Calculated properties

Task: estimate the PET-OMat-S (machine-learned potential) result for K2NiH4 in I4/mmm.
Answer: single-crystal elastic constant C44 4.62 GPa, Poisson's ratio (Voigt–Reuss–Hill average) 0.296, longitudinal acoustic velocity (polycrystalline average) 3.591 km s⁻¹, polycrystalline shear wave velocity 1.933 km s⁻¹ and Debye temperature (elastic) 247.4 K

Q: What does r²SCAN give for SrAg2Au3 in P6/mmm?
A: The mean Bader charge on strontium atoms is 1.49 e, the mean Bader charge on silver atoms is -0.07 e and the mean Bader charge on gold atoms is -0.45 e.

Task: estimate the LAK result for La6In2CN in Fm-3m.
Answer: computed electronic band gap 0.00 eV

Q: What does r²SCAN+rVV10 shifted to the HSE06 gap give for AgIn5S8 in P-42m?
A: The refractive index perpendicular to the c axis at 589 nm is 2.58 and the n_c(589 nm) is 2.75.

Q: What does r²SCAN give for AuAs3 in Pmm2?
A: The formation energy from the elements is 0.09 eV/atom.

Q: What does r²SCAN+rVV10 shifted to the HSE06 gap give for C10H8O4N6 in P-1?
A: The principal refractive index at 589 nm (52° from b) is 1.57, the refractive index at 23° from [001] at a wavelength of 589 nm is 1.81 and the principal refractive index at 589 nm (39° from b) is 2.27.

Q: What does PBEsol give for Ta4OsBeSi2 in I4/mcm?
A: The mass per unit volume is 13.82 g/cm3, the E_hull (compound itself excluded from the hull) is 134 meV per atom and the total density of states (TDOS) at E_F is 0.61 per eV per atom.

Q: What does r²SCAN+rVV10 give for Zr4GeTe4 in C2/m?
A: The Zr 4d partial density of states at the Fermi level per eV per Zr atom is 0.76, the Ge 4s partial density of states at the Fermi level per eV per Ge atom is 0.005, the Ge 4p partial density of states at the Fermi level per eV per Ge atom is 0.035, the Te 5s partial density of states at the Fermi level per eV per Te atom is 0.004 and the Te 5p partial density of states at the Fermi level per eV per Te atom is 0.098.

Q: What does r²SCAN give for Sr2SnN2 in Cmce?
A: The R(450 nm) is 29 %, the R(550 nm) is 24 %, the R(633 nm) is 21 % and the R(650 nm) is 20 %.

Task: estimate the r²SCAN+rVV10 result for La2YCoBi in P4/mmm.
Answer: mean Bader charge on lanthanum atoms 0.95 e, mean Bader charge on yttrium atoms 1.54 e, mean Bader charge on cobalt atoms -1.62 e and mean Bader charge on bismuth atoms -1.81 e

Task: estimate the HSE06 result for an interstitial H atom in CuNbO3 in C2/m.
Answer: (+1/0) CTL above the VBM 1.63 eV and (+1/0) CTL below the CBM 0.58 eV

Task: estimate the PBEsol result for ZrNbRuN3 in P6322.
Answer: DOS within ~0.4 eV of E_F 0.540 states/eV per atom, shear modulus (VRH average) 123.2 GPa, polycrystalline Young's modulus (Hill) 323.3 GPa, single-crystal elastic constant C11 402.4 GPa, single-crystal elastic constant C12 209.6 GPa and single-crystal elastic constant C13 192.8 GPa

Task: estimate the HSE06 result for SrZrN2 in R-3m.
Answer: computed E_g^dir 1.73 eV

Q: What does r²SCAN give for MgWO4·H2O in Pnma?
A: The formation energy from the elements is -2.09 eV/atom.

Task: estimate the r²SCAN result for Li5NpS6 in C2/m.
Answer: magnetization M 0.00 μ_B/atom

Task: estimate the r²SCAN result for Ti2PtN in R-3m.
Answer: product of resistivity and electron mean free path along the least favourable axis 39.6 ×10⁻¹⁶ Ω m²